Simulation summary

## Mg2ZnSTe2 (space group P3m1)
DFT-PBE results
remark: doubtful
static dielectric constant: 12

## wurtzite CSn (space group P6₃mc)
DFT-r2SCAN results
remark: doubtful
static dielectric constant: 13

## antifluorite Li2Te (space group Fm-3m), at 6 GPa
DFT-PBEsol results
static dielectric constant: 7

## zinc-blende BN
DFT-PBEsol results
static dielectric constant: 7
observed: static permittivity = 7.1 (zincblende)

## monoclinic Hg₂O₄S (space group P2/c)
r2SCAN+D4 results
static dielectric constant: 12

## tetragonal F₄Pb (space group I4/mmm)
PBE+D3(BJ) results
static dielectric constant: 10

## tetragonal AlGaSb₂ (space group I4̄2d)
DFT-PBEsol results
remark: doubtful
static dielectric constant: 16

## t-HfO₂, pressure: 20 GPa
DFT-PBE results
static dielectric constant: 29
observed: HfO2 (phase not stated): static permittivity = 25 (gate dielectric)

## tetragonal GeO₈Ti₃ (space group P4̄m2)
DFT-PBE results
static dielectric constant: 32

## orthorhombic HgKTe₃Y (space group Cmcm)
r2SCAN+rVV10 results
static dielectric constant: 15

## Sb2Se2S (space group P21/m)
DFT-PBEsol results
static dielectric constant: 71

## tetragonal Ba₂O₆SnTi (space group P4mm)
DFT-PBEsol results
static dielectric constant: 27

## PbF2 (space group Amm2)
DFT-r2SCAN results
static dielectric constant: 67
observed: PbF2 (phase not stated): static permittivity = 26.3 (298 K)

## YScN2 (space group P3m1)
DFT (LDA) results
static dielectric constant: 17

## rock-salt BrNa
DFT-PBEsol results
static dielectric constant: 7
observed: static permittivity = 6.44 (298 K, at 1.6 kHz)

## elpasolite BiCl₆Cs₂Na
DFT-r2SCAN results
static dielectric constant: 10

## hexagonal MoSe₂ (space group P6₃/mmc)
HSE06+D3 results
static dielectric constant: 14
observed: static permittivity = 17.8 (2H, in the basal plane, infrared reflectivity)

## tetragonal O₆SnSr₂Zr (space group I4/m), +1.6% axial strain in the [001] direction
DFT-PBEsol results
static dielectric constant: 26

## cubic Ba₄Se₃Te (space group Pm3̄m)
DFT-PBEsol results
static dielectric constant: 15

## BeY3PS4 (space group P-43m)
DFT-PBE results
static dielectric constant: 12

## cubic Al₃InN₄ (space group Pm3̄m)
DFT (LDA) results
static dielectric constant: 41

## trigonal Mg₂O₃Zn (space group P3̄m1), biaxially strained by +2% in the (0001) plane, cell otherwise fixed
DFT-PBEsol results
static dielectric constant: 10

## rhombohedral BO₃Y (space group R3̄c)
DFT-r2SCAN results
static dielectric constant: 13

## monoclinic F₆K₂Zr (space group C2/c)
DFT-r2SCAN results
static dielectric constant: 8